Calculated properties

With HSE, we obtain for the point defect B<sub>i</sub> in melt-quenched amorphous Al<sub>28.57</sub>Mg<sub>14.29</sub>O<sub>57.14</sub> (⟨…⟩ over sites) (remark: this method missed its lab check; a learned potential made the glass) a vertical level position in the gap measured from E<sub>V</sub>, charge change +2 to +3 of 1.55 eV, an E<sub>CBM</sub> − ε<sub>vert</sub>(+2→+3) of 3.68 eV, a vertical level position in the gap measured from E<sub>V</sub>, charge change +1 to +2 of 0.39 eV and an E<sub>CBM</sub> − ε<sub>vert</sub>(+1→+2) of 4.79 eV. Calculations on BaPtF [#166] (600 K) with r²SCAN yield a median velocity of phonons carrying heat along the best-conducting direction of 1.4 km/s and a median lifetime of heat-carrying phonons along the direction of highest thermal conductivity of 9.7 ps. With r²SCAN, we obtain for Ba<sub>3</sub>Al<sub>2</sub>Si<sub>2</sub> [#71] a plasma frequency of 2.1 eV, a square root of the mean-square Fermi velocity of 0.37 ×10⁶ m/s, a logarithmic average phonon frequency ω<sub>log</sub> of 15 meV, an Allen–Dynes root-mean-square phonon frequency ω<sub>2</sub> of 19 meV, a λ⟨ω²⟩ of 120 meV² and a median phonon energy weighted by α²F(ω)/ω of 18 meV. Calculations on CuCrO4 [Cmcm] with r2SCAN+U yield an atomic volume of 11.8 Å3/atom. Calculations on NaLiPo [Pnma] with r2SCAN+rVV10 shifted to the HSE06 gap yield a refractive index n (λ → ∞) of 2.46, an ion-clamped dielectric constant of 6.04, a refractive index at a wavelength of 589 nm of 2.82, a double refraction at long wavelengths of 0.016, a double refraction for 589 nm light of 0.014 and a lowest photon energy with direct absorption coefficient α<sub>dir</sub> ≥ 1 μm⁻¹ of 2.07 eV. With LDA, we obtain for the LaScPd<sub>2</sub> (110) surface [#123] (film 11.9 angstroms in thickness) a work function Φ of 3.17 eV. With r²SCAN, we obtain for Rb<sub>3</sub>KCu<sub>2</sub>F<sub>9</sub> [#164] an electron density-of-states effective mass of 15 m₀, an effective density of states at the conduction band edge at 300 K of 1.4e+21 cm⁻³, a separation between the lowest conduction band and the next one of the same spin of 0.10 eV, a hole effective mass of 44 m₀, a valence band DOS mass of 18 m₀ and an effective valence band density of states (300 K) of 1.9e+21 cm⁻³. With r²SCAN, we obtain for the L12 FePd<sub>3</sub> (221) surface a work function Φ of 4.65 eV. With r2SCAN+U, we obtain for K<sub>4</sub>Ni<sub>3</sub>O<sub>6</sub> [#1] a nearest-neighbour Ni–O distance of 1.77 Å and a nearest-neighbour K–O distance of 2.62 Å. With r2SCAN and PBEsol+U, we obtain for stannite-type Cu<sub>2</sub>FeGeS<sub>4</sub> (remark: signs depend on the cell's orientation) a piezoelectric tensor component e<sub>14</sub> of 0.05 C/m2 and a piezoelectric tensor component e<sub>36</sub> of -0.07 C/m2. With r2SCAN+U, we obtain for GeV<sub>2</sub>O<sub>4</sub> [#227] a net magnetization of 0.00 μ_B/atom. Calculations on a sheet of Nb3TeCl7 [P-3m1] (1 layer) with rVV10 yield a cleaving energy of 0.31 J m-2. With r2SCAN+rVV10, we obtain for Y<sub>2</sub>TeS<sub>2</sub> [#71] (300 K) a cubic-to-harmonic force ratio in percent at classical thermal displacements of 18, a four-phonon scattering as a percentage of all scattering of heat-carrying phonons of 23 and a percentage contribution of tunneling to thermal conductivity of 2. With r²SCAN, we obtain for V6WGe [Pm-3] an unscreened intraband plasma energy of 2.44 eV, a position of the lowest plasmon resonance of 21.68 eV, a LSPR quality factor −ε′/ε″ (λ = 633 nm) of 0.15, a solar absorptance α<sub>s</sub> (opaque) of 34 %, a T<sub>lum</sub> (film thickness 10 nm) of 16 % and an absorptive part ε<sub>2</sub> of the interband dielectric function averaged from 800 to 2500 nm of 77. Calculations on ZnCrN<sub>2</sub> [#122] with r2SCAN with spin–orbit coupling yield an orbital contribution to the Cr magnetic moment with spins oriented along the c axis of -0.019 μ_B and a chromium orbital moment m<sub>orb</sub> for S ∥ a of -0.023 μ_B. With r2SCAN with HSE06 band edges, we obtain for the point defect V<sub>Mg</sub> in MgGaF<sub>5</sub> [#20] a number of unpaired electrons (q = +1) of 1, a number of unpaired electrons (q = 0) of 0.00, a number of unpaired electrons (q = -1) of 1 and a number of unpaired electrons (q = -2) of 0.00. Calculations on ZnIn<sub>2</sub>SnF<sub>6</sub> [#148] with r2SCAN shifted to the HSE06 gap yield a calculated E<sub>onset</sub> − E<sub>g</sub> of 0.25 eV, a lowest photon energy with direct absorption coefficient α<sub>dir</sub> ≥ 10 μm⁻¹ of 2.94 eV, a 589 nm absorption coefficient due to k-conserving transitions of 0.00 per μm and a η<sub>max</sub> of an ideal 0.5 μm thick solar cell (direct transitions only) of 5.1 %. With DD-RSH-CAM, we obtain for the point defect I<sub>Se</sub> in CuAuSe<sub>4</sub> [#11] (at (0.65, 0.25, 0.07) on a 2e lattice site) (remark: further charges may be stable) an E(+1/0) - E<sub>VBM</sub> of 0.38 eV and an E<sub>CBM</sub> - E(+1/0) of 0.02 eV. With WC, we obtain for a (10-11) film of Al (about 11 Å thick) a density of states within about 0.2 eV of the Fermi energy of 0.481 states/eV per atom. With r2SCAN+DMFT at 600 K, we obtain for Sr<sub>7</sub>LaHf<sub>2</sub>V<sub>6</sub>O<sub>24</sub> [#166] (double counting: following, bands: r2scan, kelvin: 600) a proportion of states on the magnetic ions at the poorer edge of the DMFT band gap, defined as 0 if the gap is absent or set by a broad band of 0.00 %. Calculations on KPbPuBr6 [P42nm] with r2SCAN+U yield a nearest-neighbour Pu–Br distance of 2.89 Å, a nearest-neighbour Pb–Br distance of 3.02 Å and a nearest-neighbour K–Br distance of 3.20 Å. With HSE, we obtain for Sr<sub>2</sub>Th<sub>5</sub>V<sub>8</sub>O<sub>32</sub> [#81] (temperature: 300) a 4ph share of the total scattering rate of heat-carrying phonons at 300 K (HSE06 phonon BTE) of 4.0 % and a HSE06 BTE mean free path Λ<sub>50</sub> at 50% thermal conductivity accumulation at 300 K of 32.7 nm. With r²SCAN, we obtain for melt-quenched amorphous SnO<sub>2</sub>-ZnO-In<sub>2</sub>O<sub>3</sub> (molar ratio 66.7:27.5:5.8) (remark: a learned potential made the glass) a total dielectric constant (electronic + ionic) of 15.2. With MACE-MPA-0 (machine-learned potential), we obtain for ZnY<sub>2</sub>O<sub>4</sub> [#63] a lowest Γ-point phonon frequency excluding acoustic modes (imaginary reported as negative) of -80.19 cm⁻¹. With r²SCAN, we obtain for ZrAl<sub>2</sub>Si [#139] a wavelength at the reflectance minimum of 700 nm and a reflectance at the dip of 51 %. Calculations on Ba2CoTeO6 [Fm-3m] with r2SCAN+U yield a separation of the two highest valence bands in the VBM spin channel of 0.07 eV. With r²SCAN, we obtain for TaV<sub>4</sub>W<sub>3</sub> [#47] a C<sub>abs</sub>/V of a small sphere in water (400–700 nm) of 11 μm²/μm³ and a C<sub>abs</sub>/V of a small sphere in water (700–1350 nm) of 5.3 μm²/μm³. With r2SCAN+U, we obtain for CoMn<sub>2</sub>SiO<sub>4</sub> [#8] (600 K) a phononic part of the thermal conductivity of 1.8 W m-1 K-1, an isotopically pure lattice thermal conductivity of 1.8 W m-1 K-1, a lattice thermal conductivity κ<sub>L</sub> for 100 nm grains of 1.6 W m-1 K-1, a lattice contribution to the thermal diffusivity of 0.58 mm²/s, a ρc_v of 3.12 MJ/(m³ K) and a heat-capacity-weighted mean anharmonic linewidth relative to frequency (%) of 7.7. With r²SCAN, we obtain for Sc4Zn3Mg [R-3m] a formation energy from the elements of -0.32 eV per atom. Calculations on conduction electrons in KYP<sub>2</sub>O<sub>7</sub> [#63] with HSE06 with spin–orbit coupling yield a thermoelectric power (TEP) at 300 K with doping of 1e+18 per cubic centimetre of -408 uV/K, a thermoelectric power (TEP) at 300 K with doping of 1e+19 per cubic centimetre of -216 uV/K and a thermoelectric power (TEP) at 300 K with doping of 1e+20 per cubic centimetre of -72 uV/K. With r²SCAN, we obtain for Ti<sub>3</sub>Si<sub>5</sub>C<sub>8</sub> [#156] an orientationally averaged effective hole mass (harmonic average) of 0.576 m₀. With r2SCAN with spin–orbit coupling, we obtain for conduction electrons in AgAlP<sub>2</sub>S<sub>6</sub> [#5] a thermoelectric power (TEP) at 900 K with doping of 1e+18 per cubic centimetre of -629 uV/K, a thermoelectric power (TEP) at 900 K with doping of 1e+19 per cubic centimetre of -434 uV/K, a thermoelectric power (TEP) at 900 K with doping of 1e+20 per cubic centimetre of -258 uV/K and a thermoelectric power (TEP) at 900 K with doping of 1e+21 per cubic centimetre of -152 uV/K.